Calculated properties

O₁₂Sc₆Te [R3̄]
functional: HSE06
high-frequency dielectric constant: 4.02
index of refraction (n): 2.01
refractive index anisotropy (Δn): 0.035
R (below Eg): 0.112
electronic polarisability: 25.9 Å³ per formula unit

CaCu₂F₆ [C2/m]
functional: HSE06
high-frequency dielectric constant: 2.21
index of refraction (n): 1.49
refractive index anisotropy (Δn): 0.097
R (below Eg): 0.038
electronic polarisability: 8.31 Å³ per formula unit

Ba₂CaSe₄Sn [P2/m]
functional: r²SCAN and r²SCAN+rVV10
high-frequency dielectric constant: 6.62
ionic contribution to the dielectric constant: 28.6
index of refraction (n): 2.57
refractive index anisotropy (Δn): 0.104
R (below Eg): 0.194
electronic polarisability: 38.8 Å³ per formula unit

In3ZrF7 [P1]
functional: HSE06
high-frequency dielectric constant: 3.90
index of refraction (n): 1.97
refractive index anisotropy (Δn): 0.190
R (below Eg): 0.107
electronic polarisability: 22.6 Å³ per formula unit